First-principles data

Compound & Symmetry & Method & First-stage gravimetric H₂ release capacity [%] \\
\hline
Sr₂RuH₄ & I4/mmm & r²SCAN & 1.44 \\